* CaIn2Pd (Cmcm), element: In: r2SCAN, harmonic edge wavenumber ratio ν_high/ν_low for the first gap in the r2SCAN lattice vibration spectrum (1 in the absence of a gap) 1, DFT-r2SCAN zero point energy 22.0 meV/atom, r²SCAN-calculated S_vib at 298 K 164.4 J/(mol K), centroid of the In-projected phonon DOS calculated with r2SCAN 105 cm^-1, ⟨F⟩_In (r²SCAN) 84 N/m, 1D u_rms(In) at 0 K (r2SCAN) 0.0403 Å
* Gd2O7Si2 (C2/m): r²SCAN heat capacity at 50 K and constant volume 33 J/(mol K), heat capacity at 100 K and constant volume 81 J/(mol K), heat capacity at 200 K and constant volume 150 J/(mol K), heat capacity at 298 K and constant volume 190 J/(mol K), heat capacity at 600 K and constant volume 243 J/(mol K), heat capacity at 1000 K and constant volume 262 J/(mol K)